Simulation summary

monoclinic ordered Cd2Sn0.5Si0.5O4 in P2/m; PBEsol+D3 (remark: doubtful: it includes the strain energy of another functional's geometry); formation energy referenced to the Pbam phases of Cd2SnO4 and Cd2SiO4 23.42 meV/atom